First-principles data

Crystal  Space group  Method  Result
Na2CaPbO4  P2/m  r2SCAN shifted to the HSE06 gap  theoretical offset of the absorption onset above the band gap 0.27 eV; threshold energy for direct absorption of 10 per micrometer 3.68 eV; direct optical absorption coefficient α at λ = 589 nm 0.00 per μm; theoretical maximum power conversion efficiency of a 0.5 μm thick solar cell from direct absorption 7.6 %
RbK2PtO4  I-4m2  r2SCAN shifted to the HSE06 gap  theoretical offset of the absorption onset above the band gap 0.04 eV; threshold energy for direct absorption of 10 per micrometer 2.34 eV; direct optical absorption coefficient α at λ = 589 nm 1.3 per μm; theoretical maximum power conversion efficiency of a 0.5 μm thick solar cell from direct absorption 17.5 %
MnCr2GeS6  R3  r2SCAN shifted to the HSE06 gap  theoretical offset of the absorption onset above the band gap 0.35 eV; threshold energy for direct absorption of 10 per micrometer 1.80 eV; direct optical absorption coefficient α at λ = 589 nm 19 per μm; theoretical maximum power conversion efficiency of a 0.5 μm thick solar cell from direct absorption 21.9 %
Ca2N2Se  P-1  r2SCAN shifted to the HSE06 gap  theoretical offset of the absorption onset above the band gap 0.13 eV; threshold energy for direct absorption of 10 per micrometer 2.08 eV; theoretical maximum power conversion efficiency of a 0.5 μm thick solar cell from direct absorption 24.0 %
CdTe (cadmium telluride)  Pmmn  r2SCAN+rVV10 shifted to the HSE06 gap  theoretical offset of the absorption onset above the band gap 0.07 eV; threshold energy for direct absorption of 10 per micrometer 2.48 eV; direct optical absorption coefficient α at λ = 589 nm 4.1 per μm; theoretical maximum power conversion efficiency of a 0.5 μm thick solar cell from direct absorption 26.4 %
Sr2PuBr6  C2/m  r2SCAN+rVV10 shifted to the HSE06 gap  theoretical offset of the absorption onset above the band gap 0.04 eV; direct optical absorption coefficient α at λ = 589 nm 10 per μm; theoretical maximum power conversion efficiency of a 0.5 μm thick solar cell from direct absorption 31.4 %
C28H34N4O4  P-1  r2SCAN+rVV10 shifted to the HSE06 gap  theoretical offset of the absorption onset above the band gap 0.05 eV; threshold energy for direct absorption of 10 per micrometer 3.39 eV; direct optical absorption coefficient α at λ = 589 nm 0.00 per μm
Sr4AlMoO8  Cmmm  r2SCAN+U shifted to the HSE06 gap  theoretical offset of the absorption onset above the band gap 0.81 eV; threshold energy for direct absorption of 10 per micrometer 3.35 eV; direct optical absorption coefficient α at λ = 589 nm 0.038 per μm; theoretical maximum power conversion efficiency of a 0.5 μm thick solar cell from direct absorption 4.8 %